According to r2SCAN+rVV10, CrAsS3 (Pnma) (absolute temperature 300 K) has a median free path ℓ of the phonons that carry heat of 22 nm, a median group velocity of heat-carrying phonons of 2.3 km s⁻¹ and a median heat-carrier lifetime of 9.0 ps.

At the r2SCAN+rVV10 level, the zirconium tin oxide ZrSnO3 (R-3) (absolute temperature 300 K) shows a median free path ℓ of the phonons that carry heat of 120 nm, a median group velocity of heat-carrying phonons of 3.1 km s⁻¹ and a median heat-carrier lifetime of 40 ps.

At the r2SCAN level, orthorhombic Nd2S3 (absolute temperature 300 K) shows a median free path ℓ of the phonons that carry heat of 25 nm, a median group velocity of heat-carrying phonons of 2.4 km s⁻¹ and a median heat-carrier lifetime of 9.0 ps.

At the r2SCAN level, the cobalt aluminum chromium sulfide CoAl2Cr3S8 (R3m) (absolute temperature 600 K) shows a median free path ℓ of the phonons that carry heat of 57 nm, a median group velocity of heat-carrying phonons of 3.6 km s⁻¹ and a median heat-carrier lifetime of 13 ps.

According to r2SCAN, BaCoN3 (C2/m) (at 300 K) has a median free path ℓ of the phonons that carry heat of 19 nm, a median group velocity of heat-carrying phonons of 2.0 km s⁻¹ and a median heat-carrier lifetime of 8.1 ps.

According to r2SCAN+U, HoFeO3 (Pnma) (at 300 K) has a median free path ℓ of the phonons that carry heat of 53 nm, a median group velocity of heat-carrying phonons of 2.9 km s⁻¹ and a median heat-carrier lifetime of 15 ps.

At the r2SCAN+U+rVV10 level, the iron iodide FeI2 (C2/m) (absolute temperature 300 K) shows a median free path ℓ of the phonons that carry heat of 9.8 nm, a median group velocity of heat-carrying phonons of 1.6 km s⁻¹ and a median heat-carrier lifetime of 5.5 ps.

At the r2SCAN level, CuAuSe2S2 (P2_1/m) (absolute temperature 600 K) shows a median free path ℓ of the phonons that carry heat of 33 nm, a median group velocity of heat-carrying phonons of 1.9 km s⁻¹ and a median heat-carrier lifetime of 16 ps.

According to r2SCAN, Al2CS (I-42d) (absolute temperature 600 K) has a median free path ℓ of the phonons that carry heat of 54 nm, a median group velocity of heat-carrying phonons of 4.4 km s⁻¹ and a median heat-carrier lifetime of 11 ps.

According to r2SCAN, SrMnN2 (P21/c) (at 600 K) has a median free path ℓ of the phonons that carry heat of 4.6 nm, a median group velocity of heat-carrying phonons of 2.4 km s⁻¹ and a median heat-carrier lifetime of 1.8 ps.

According to r2SCAN+rVV10, the rubidium tantalum sulfide Rb3TaS4 (Pnma) (absolute temperature 300 K) has a median free path ℓ of the phonons that carry heat of 3.3 nm, a median group velocity of heat-carrying phonons of 1.3 km s⁻¹ and a median heat-carrier lifetime of 2.7 ps.

At the r2SCAN level, the tantalum oxide TaO2 (I4_1/a) (absolute temperature 600 K) shows a median free path ℓ of the phonons that carry heat of 18 nm, a median group velocity of heat-carrying phonons of 2.7 km s⁻¹ and a median heat-carrier lifetime of 5.7 ps.